Simulation summary

## Be1 Cs2 Se4 Zn2 (C222, No. 21)
GW (G₀W₀@r2SCAN) results
calculated band gap: 3.7 eV

## Pd3 S5 Se1 (P2₁, No. 4)
DFT-HSE06 results
calculated band gap: 1.4 eV

## Ag4 Ba1 Se4 Sr1 (P4/mmm, No. 123)
HSEsol results
calculated band gap: 1.3 eV

## B1 Ga1 P2 (R3m, No. 160), (0001) plane strained biaxially by +2%
DFT (LDA) results
calculated band gap: 0.5 eV

## iron difluoride (FeF₂) (I4̄2d, No. 122)
r2SCAN+U results
calculated band gap: 2.6 eV

## K4 O2 S1 Zn1 (Cmmm, No. 65)
DFT-HSE06 results
calculated band gap: 3.0 eV

## cadmium diphosphide (CdP₂) (Pna2₁, No. 33)
G0W0 with spin-orbit coupling results
calculated band gap: 2.1 eV
measured: CdP2 (phase not stated): band gap 2.02 eV

## Sb1 Ti2 V1 (P4₂/mmc, No. 131), spin polarisation off
DFT-r2SCAN results
calculated band gap: 0.0 eV

## In1 N4 Sc2 Y1 (Cmmm, No. 65)
PBE0 results
calculated band gap: 2.5 eV

## Cd2 Mg1 Te4 Zn1 (Cm, No. 8)
PBE+D3(BJ) results
calculated band gap: 1.1 eV

## sodium lanthanum titanate (NaLaTi₂O₆) (R32, No. 155)
DFT-HSE06 results
calculated band gap: 3.6 eV

## Cd2 Lu1 Nb1 O6 (R3, No. 146)
DFT-HSE06 results
calculated band gap: 4.5 eV

## NaLi(BF4)2 (F-43m)
DFT-PBE results
calculated band gap: 7.7 eV

## Ba1 Ge1 H1 In1 (R3̄m, No. 166)
DFT-HSE06 results
calculated band gap: 0.0 eV

## Au3 Nb1 Se4 (P4̄3m, No. 215)
DFT-HSE06 results
calculated band gap: 1.3 eV

## Cd3ZnGe4O12 (R3)
DD-r2SCANH with spin-orbit coupling results
calculated band gap: 4.6 eV